Calculated properties

C$_{10}$H$_{18}$N$_{8}$O$_{14}$U in P$\bar{1}$, no. 2 by r²SCAN+rVV10 -> E(VB) − E(VB−1) 0.05 eV
RbK2Au3Sb2 in R-3m by r²SCAN+rVV10 -> E(VB) − E(VB−1) 0.00 eV
C$_{24}$H$_{38}$N$_{2}$O$_{4}$ in P$\bar{1}$, no. 2 by r²SCAN+rVV10 -> E(VB) − E(VB−1) 0.12 eV
rubidium potassium gold hydride (Rb$_{3}$KAu$_{2}$H$_{6}$) in P$\bar{3}$m1, no. 164 by DFT (r2SCAN) -> E(VB) − E(VB−1) 0.00 eV
thallium chloride (TlCl$_{2}$) in I4$_{1}$/a, no. 88 by r²SCAN+rVV10 -> E(VB) − E(VB−1) 0.06 eV
Zn$_{2}$SeO$_{3}$F$_{2}$ in Pnma, no. 62 by DFT (r2SCAN) -> E(VB) − E(VB−1) 0.00 eV
LaPoF in P6$_{3}$/mmc, no. 194 by DFT (r2SCAN) -> E(VB) − E(VB−1) 0.00 eV
normal spinel SnMg$_{2}$O$_{4}$ by DFT (r2SCAN) -> E(VB) − E(VB−1) 0.00 eV
Li2Ca(CO3)2 in R-3 by r²SCAN+rVV10 -> E(VB) − E(VB−1) 0.08 eV
C$_{6}$H$_{15}$ClN$_{4}$O$_{2}$ in P1, no. 1 by r²SCAN+rVV10 -> E(VB) − E(VB−1) 0.03 eV
C26H20N6O12 in P-1 by r²SCAN+rVV10 -> E(VB) − E(VB−1) 0.03 eV
C$_{10}$H$_{18}$O$_{4}$ in P2$_{1}$/c, no. 14 by r²SCAN+rVV10 -> E(VB) − E(VB−1) 0.00 eV